When KTlIrF6 [#163] is calculated with r²SCAN, the main component V_zz of the EFG tensor at F is 17.6 ×10²¹ V/m² and the (V_xx − V_yy)/V_zz at the F site is 0.05.

When Ca3Pd3In [#63] is calculated with r²SCAN, the main component V_zz of the EFG tensor at In is 18.6 ×10²¹ V/m², the (V_xx − V_yy)/V_zz at the In site is 0.27, the In quadrupolar coupling magnitude is 347 MHz and the highest In NQR frequency is 57.4 MHz.

When PtSn(NH3)4Cl6 [#64] is calculated with r²SCAN+rVV10, the main component V_zz of the EFG tensor at Sn is -3.14 ×10²¹ V/m², the (V_xx − V_yy)/V_zz at the Sn site is 0.09, the main component V_zz of the EFG tensor at N is -2.69 ×10²¹ V/m², the (V_xx − V_yy)/V_zz at the N site is 0.09, the N quadrupolar coupling magnitude is 1.33 MHz and the highest N NQR frequency is 1.02 MHz.

We ran r²SCAN on YSc2ZrN4 [#160] and found that its main component V_zz of the EFG tensor at Y is -3.88 ×10²¹ V/m², its (V_xx − V_yy)/V_zz at the Y site is 0.00, its main component V_zz of the EFG tensor at Zr is 0.22 ×10²¹ V/m², its (V_xx − V_yy)/V_zz at the Zr site is 0.00, its Zr quadrupolar coupling magnitude is 0.950 MHz and its highest Zr NQR frequency is 0.285 MHz.

When Zr6CO2N3 [C2/m] is calculated with r²SCAN, the main component V_zz of the EFG tensor at C is -0.39 ×10²¹ V/m² and the (V_xx − V_yy)/V_zz at the C site is 0.58.

We ran r²SCAN+U on CsV2P5O16 [#7] and found that its main component V_zz of the EFG tensor at Cs is 5.07 ×10²¹ V/m², its (V_xx − V_yy)/V_zz at the Cs site is 0.63, its Cs quadrupolar coupling magnitude is 0.420 MHz and its highest Cs NQR frequency is 0.086 MHz.

When KTlCdCl6 [#149] is calculated with r²SCAN+rVV10, the main component V_zz of the EFG tensor at Cd is 0.41 ×10²¹ V/m², the (V_xx − V_yy)/V_zz at the Cd site is 0.00, the main component V_zz of the EFG tensor at Cl is 10.9 ×10²¹ V/m², the (V_xx − V_yy)/V_zz at the Cl site is 0.98, the Cl quadrupolar coupling magnitude is 21.6 MHz and the highest Cl NQR frequency is 12.4 MHz.

When Rb2AgCuBr4Cl2 [#139] is calculated with r²SCAN+U+rVV10, the main component V_zz of the EFG tensor at Rb is -0.10 ×10²¹ V/m², the (V_xx − V_yy)/V_zz at the Rb site is 0.00, the Rb quadrupolar coupling magnitude is 0.321 MHz, the highest Rb NQR frequency is 0.160 MHz, the main component V_zz of the EFG tensor at Ag is -4.45 ×10²¹ V/m² and the (V_xx − V_yy)/V_zz at the Ag site is 0.00.

When La2Ir4Ge3Sb [#115] is calculated with r²SCAN, the main component V_zz of the EFG tensor at La is 5.81 ×10²¹ V/m², the (V_xx − V_yy)/V_zz at the La site is 0.16, the La quadrupolar coupling magnitude is 28.9 MHz, the highest La NQR frequency is 6.18 MHz, the main component V_zz of the EFG tensor at Sb is -13.2 ×10²¹ V/m² and the (V_xx − V_yy)/V_zz at the Sb site is 0.00.

We ran r²SCAN on tetragonal sodium metatantalate [#127] and found that its main component V_zz of the EFG tensor at Na is 1.07 ×10²¹ V/m², its (V_xx − V_yy)/V_zz at the Na site is 0.43, its Na quadrupolar coupling magnitude is 2.69 MHz, its highest Na NQR frequency is 1.38 MHz, its main component V_zz of the EFG tensor at Ta is 0.56 ×10²¹ V/m² and its (V_xx − V_yy)/V_zz at the Ta site is 0.00.

We ran r²SCAN on YPd3 [#194] and found that its main component V_zz of the EFG tensor at Y is -0.70 ×10²¹ V/m², its (V_xx − V_yy)/V_zz at the Y site is 0.00, its main component V_zz of the EFG tensor at Pd is -5.20 ×10²¹ V/m², its (V_xx − V_yy)/V_zz at the Pd site is 0.80, its Pd quadrupolar coupling magnitude is 82.9 MHz and its highest Pd NQR frequency is 22.7 MHz.

We ran r²SCAN on Cu6Se2S [#12] and found that its main component V_zz of the EFG tensor at Se is 16.9 ×10²¹ V/m², its (V_xx − V_yy)/V_zz at the Se site is 0.74, its main component V_zz of the EFG tensor at S is -10.8 ×10²¹ V/m², its (V_xx − V_yy)/V_zz at the S site is 0.21, its S quadrupolar coupling magnitude is 18.1 MHz and its highest S NQR frequency is 9.14 MHz.

When TaPd4Au3 [#12] is calculated with r²SCAN, the main component V_zz of the EFG tensor at Ta is 3.02 ×10²¹ V/m², the Ta quadrupolar coupling magnitude is 231 MHz and the highest Ta NQR frequency is 48.9 MHz.

We ran r²SCAN on K2RhH2F8 [P21/c] and found that its main component V_zz of the EFG tensor at H is 2.83 ×10²¹ V/m², its (V_xx − V_yy)/V_zz at the H site is 0.02, its H quadrupolar coupling magnitude is 0.196 MHz and its highest H NQR frequency is 0.148 MHz.

When Y4CBiSb [#63] is calculated with r²SCAN+rVV10, the main component V_zz of the EFG tensor at C is 0.86 ×10²¹ V/m², the (V_xx − V_yy)/V_zz at the C site is 0.00, the main component V_zz of the EFG tensor at Bi is -16.5 ×10²¹ V/m², the (V_xx − V_yy)/V_zz at the Bi site is 0.04, the Bi quadrupolar coupling magnitude is 169 MHz and the highest Bi NQR frequency is 28.1 MHz.

We ran r²SCAN on TlF3 [Im-3] and found that its main component V_zz of the EFG tensor at Tl is -0.197 ×10²¹ V/m², its (V_xx − V_yy)/V_zz at the Tl site is 0.00, its main component V_zz of the EFG tensor at F is 15.4 ×10²¹ V/m² and its (V_xx − V_yy)/V_zz at the F site is 0.23.

We ran r²SCAN on YSc2AgC [P4/mmm] and found that its main component V_zz of the EFG tensor at Ag is -12.0 ×10²¹ V/m², its (V_xx − V_yy)/V_zz at the Ag site is 0.00, its main component V_zz of the EFG tensor at C is 0.84 ×10²¹ V/m² and its (V_xx − V_yy)/V_zz at the C site is 0.00.

When AgAl [#166] is calculated with r²SCAN, the main component V_zz of the EFG tensor at Ag is -0.57 ×10²¹ V/m², the (V_xx − V_yy)/V_zz at the Ag site is 0.00, the main component V_zz of the EFG tensor at Al is -0.98 ×10²¹ V/m², the (V_xx − V_yy)/V_zz at the Al site is 0.00, the Al quadrupolar coupling magnitude is 3.46 MHz and the highest Al NQR frequency is 1.04 MHz.

We ran r²SCAN on LaSc2Ga6 [#191] and found that its main component V_zz of the EFG tensor at La is 0.79 ×10²¹ V/m², its (V_xx − V_yy)/V_zz at the La site is 0.00, its La quadrupolar coupling magnitude is 3.93 MHz, its highest La NQR frequency is 0.842 MHz, its main component V_zz of the EFG tensor at Sc is 0.72 ×10²¹ V/m² and its (V_xx − V_yy)/V_zz at the Sc site is 0.00.

When YScZn [#194] is calculated with r²SCAN, the main component V_zz of the EFG tensor at Y is -2.34 ×10²¹ V/m², the (V_xx − V_yy)/V_zz at the Y site is 0.00, the main component V_zz of the EFG tensor at Sc is -3.34 ×10²¹ V/m², the (V_xx − V_yy)/V_zz at the Sc site is 0.00, the Sc quadrupolar coupling magnitude is 17.8 MHz and the highest Sc NQR frequency is 3.80 MHz.

When Y6Rh5Ga [#71] is calculated with r²SCAN, the main component V_zz of the EFG tensor at Ga is -1.43 ×10²¹ V/m², the (V_xx − V_yy)/V_zz at the Ga site is 0.73, the Ga quadrupolar coupling magnitude is 5.90 MHz and the highest Ga NQR frequency is 3.20 MHz.

We ran r²SCAN on Ni2RhInB [#123] and found that its main component V_zz of the EFG tensor at Ni is -1.21 ×10²¹ V/m², its (V_xx − V_yy)/V_zz at the Ni site is 0.76, its Ni quadrupolar coupling magnitude is 4.73 MHz, its highest Ni NQR frequency is 2.58 MHz, its main component V_zz of the EFG tensor at Rh is -2.29 ×10²¹ V/m² and its (V_xx − V_yy)/V_zz at the Rh site is 0.00.

We ran r²SCAN on Sr4PdIn [#15] and found that its main component V_zz of the EFG tensor at Pd is -5.11 ×10²¹ V/m², its (V_xx − V_yy)/V_zz at the Pd site is 0.73, its Pd quadrupolar coupling magnitude is 81.5 MHz, its highest Pd NQR frequency is 22.6 MHz, its main component V_zz of the EFG tensor at In is 11.0 ×10²¹ V/m² and its (V_xx − V_yy)/V_zz at the In site is 0.35.

We ran r²SCAN on Sr3Cu2Al2 [#57] and found that its main component V_zz of the EFG tensor at Cu is 6.40 ×10²¹ V/m², its (V_xx − V_yy)/V_zz at the Cu site is 0.14, its Cu quadrupolar coupling magnitude is 34.0 MHz and its highest Cu NQR frequency is 17.1 MHz.

When ScTa4C4 [#87] is calculated with r²SCAN, the main component V_zz of the EFG tensor at Sc is 6.71 ×10²¹ V/m², the (V_xx − V_yy)/V_zz at the Sc site is 0.00, the Sc quadrupolar coupling magnitude is 35.7 MHz, the highest Sc NQR frequency is 7.64 MHz, the main component V_zz of the EFG tensor at Ta is 15.5 ×10²¹ V/m² and the (V_xx − V_yy)/V_zz at the Ta site is 0.13.

We ran r²SCAN on Hf5Ge2Sb2 [Cmce] and found that its main component V_zz of the EFG tensor at Ge is 6.01 ×10²¹ V/m², its (V_xx − V_yy)/V_zz at the Ge site is 0.09, its Ge quadrupolar coupling magnitude is 28.5 MHz, its highest Ge NQR frequency is 4.74 MHz, its main component V_zz of the EFG tensor at Sb is 6.81 ×10²¹ V/m² and its (V_xx − V_yy)/V_zz at the Sb site is 0.41.

When CaMg2Ni2 [#139] is calculated with r²SCAN, the main component V_zz of the EFG tensor at Ca is 2.24 ×10²¹ V/m², the (V_xx − V_yy)/V_zz at the Ca site is 0.00, the Ca quadrupolar coupling magnitude is 2.21 MHz, the highest Ca NQR frequency is 0.474 MHz, the main component V_zz of the EFG tensor at Mg is 0.08 ×10²¹ V/m² and the (V_xx − V_yy)/V_zz at the Mg site is 0.00.

When Cu2ZnSnSeS3 [#1] is calculated with r²SCAN, the main component V_zz of the EFG tensor at Zn is 0.72 ×10²¹ V/m², the (V_xx − V_yy)/V_zz at the Zn site is 0.50, the Zn quadrupolar coupling magnitude is 2.12 MHz, the highest Zn NQR frequency is 0.609 MHz, the main component V_zz of the EFG tensor at Sn is -1.46 ×10²¹ V/m² and the (V_xx − V_yy)/V_zz at the Sn site is 0.81.

We ran r²SCAN on RaTc2P2 [#139] and found that its main component V_zz of the EFG tensor at Ra is -31.5 ×10²¹ V/m², its (V_xx − V_yy)/V_zz at the Ra site is 0.00, its main component V_zz of the EFG tensor at Tc is 9.92 ×10²¹ V/m², its (V_xx − V_yy)/V_zz at the Tc site is 0.00, its Tc quadrupolar coupling magnitude is 30.9 MHz and its highest Tc NQR frequency is 5.16 MHz.

We ran r²SCAN on LaCu2P2 [#164] and found that its main component V_zz of the EFG tensor at La is -2.70 ×10²¹ V/m², its (V_xx − V_yy)/V_zz at the La site is 0.00, its La quadrupolar coupling magnitude is 13.5 MHz, its highest La NQR frequency is 2.89 MHz, its main component V_zz of the EFG tensor at Cu is 1.21 ×10²¹ V/m² and its (V_xx − V_yy)/V_zz at the Cu site is 0.00.

We ran r²SCAN+rVV10 on SnNb4Se8 [#12] and found that its main component V_zz of the EFG tensor at Sn is 1.72 ×10²¹ V/m² and its (V_xx − V_yy)/V_zz at the Sn site is 0.45.

When Cs4MnSbCl12 [#123] is calculated with r²SCAN+U+rVV10, the main component V_zz of the EFG tensor at Cs is -2.31 ×10²¹ V/m², the (V_xx − V_yy)/V_zz at the Cs site is 0.44, the Cs quadrupolar coupling magnitude is 0.192 MHz, the highest Cs NQR frequency is 0.040 MHz, the main component V_zz of the EFG tensor at Mn is 6.84 ×10²¹ V/m² and the (V_xx − V_yy)/V_zz at the Mn site is 0.00.